First-principles data

LaNiTeO₆ (C2, monoclinic) / r2SCAN+U and HSE06 / C44 58.1 GPa / C55 60.9 GPa / C66 54.4 GPa / C15 20.8 GPa / C25 -30.9 GPa / C35 -2.3 GPa
Cr₂Se₃ (C2/m, monoclinic) / DFT-r2SCAN / C46 -1.6 GPa
Ca₂V₂O₇ (C2/m, monoclinic) / DFT-r2SCAN / C44 46.1 GPa / C55 45.3 GPa / C66 30.7 GPa / C15 -10.4 GPa / C25 22.6 GPa / C35 5.8 GPa
Fe₅Ir₄ (I4/mmm, tetragonal) / DFT-r2SCAN / C11 333 GPa / C12 154 GPa / C13 197 GPa / C33 304 GPa / C44 141 GPa / C66 88.7 GPa
SrLa₃Zn₂ (P4/mmm, tetragonal) / DFT-r2SCAN / C11 56.1 GPa / C12 23.5 GPa / C13 19.9 GPa / C33 36.7 GPa / C44 17.7 GPa / C66 23.4 GPa
Zn₂TeO₅ (C2/c, monoclinic) / DFT-r2SCAN / C46 16.7 GPa
Pt₂PdSn (P4/mmm, tetragonal) / DFT-r2SCAN / C11 280 GPa / C12 163 GPa / C13 166 GPa / C33 283 GPa / C44 79.1 GPa / C66 89.2 GPa
Nb5Te4 (I4/m) / DFT-r2SCAN / C11 135 GPa / C12 85.1 GPa / C13 58.0 GPa / C33 86.7 GPa / C44 61.4 GPa / C66 53.0 GPa
Sc₃IrZn₂ (Cmmm, orthorhombic) / DFT-r2SCAN / C44 79.2 GPa / C55 79.5 GPa / C66 33.2 GPa
Ta5Mo4Rh (P4/mmm) / DFT-r2SCAN / C11 391 GPa / C12 187 GPa / C13 157 GPa / C33 410 GPa / C44 62.0 GPa / C66 70.8 GPa
Sc₃ZrPd₄ (R-3m, rhombohedral) / DFT-r2SCAN / C11 174 GPa / C12 100 GPa / C13 91.9 GPa / C33 175 GPa / C44 36.6 GPa / C14 -2.3 GPa
C₁₁H₁₉ClNNbOSi (P-1, triclinic) / r2SCAN+rVV10 / C24 0.1 GPa / C25 -0.7 GPa / C26 1.3 GPa / C34 1.3 GPa / C35 -0.1 GPa / C36 0.1 GPa
Mn₃OF₅ (C2/m, monoclinic) / r2SCAN+U / C44 26.9 GPa / C55 66.9 GPa / C66 18.2 GPa / C15 -8.6 GPa / C25 30.8 GPa / C35 -8.4 GPa
AuZn (I4₁/amd, tetragonal) / DFT-r2SCAN / C11 169 GPa / C12 145 GPa / C13 103 GPa / C33 191 GPa / C44 33.2 GPa / C66 64.3 GPa
Cu2Si (Immm) / DFT-r2SCAN / C11 180 GPa / C12 124 GPa / C13 105 GPa / C22 202 GPa / C23 113 GPa / C33 311 GPa
h-MnScO₃ / r2SCAN+U / C11 252 GPa / C12 155 GPa / C13 128 GPa / C33 385 GPa / C44 108 GPa
Cs₂Ba₂(CO₃)₃ (I2₁3, cubic) / DFT-r2SCAN / C11 72.2 GPa / C12 25.3 GPa / C44 11.3 GPa
Sc₆CSb₂ (Fm-3m, cubic) / DFT-r2SCAN / C11 116 GPa / C12 66.0 GPa / C44 61.8 GPa
YTi₂Si₂ (I4/mmm, tetragonal) / DFT-r2SCAN / C11 164 GPa / C12 83.7 GPa / C13 66.5 GPa / C33 257 GPa / C44 80.3 GPa / C66 79.9 GPa
Li₃Cu₂O₄ (C2/m, monoclinic) / DFT-r2SCAN / C44 33.9 GPa / C55 34.9 GPa / C66 57.3 GPa / C15 -50.7 GPa / C25 -14.0 GPa / C35 -21.2 GPa
Tutton salt Cs₂Ni(SO₄)₂·6H₂O / r2SCAN+U / C11 42.6 GPa / C12 20.5 GPa / C13 25.5 GPa / C22 48.5 GPa / C23 15.4 GPa / C33 44.2 GPa
Cu₃SnSe₂S₂ (C2, monoclinic) / DFT-r2SCAN / C44 36.3 GPa / C55 23.9 GPa / C66 37.6 GPa / C15 -9.3 GPa / C25 0.0 GPa / C35 10.9 GPa
Ca2GaTaO6 (C2/m) / DFT-r2SCAN / C11 316 GPa / C12 105 GPa / C13 132 GPa / C22 319 GPa / C23 119 GPa / C33 339 GPa
Ag₃In (I4/mmm, tetragonal) / DFT-r2SCAN / C11 102 GPa / C12 85.4 GPa / C13 88.7 GPa / C33 99.1 GPa / C44 41.3 GPa / C66 40.2 GPa